Calculations on Sc2CoIr3Si4 (space group P-4m2) with DFT-r2SCAN yield a computed band gap of 0.00 eV.
With DFT-r2SCAN, we obtain for CeHf7O16 (space group P-1) a computed band gap of 2.30 eV.
With DFT-HSE06, we obtain for Zr2ON2 (space group P1) a computed band gap of 2.87 eV.
With DFT-HSE06, we obtain for a random alloy of ZrS1.875Se1.125 (space group P2_1/m, monoclinic) a computed band gap of 1.68 eV.